DFT (PBEsol) run on LaInOSe2 (Aem2), (110) surface, 5.3 Å film finished: surface energy = 0.56 J/m²
r2SCAN meta-GGA run on MnIr2(201) surface (Cm) finished: surface energy = 2.46 J/m²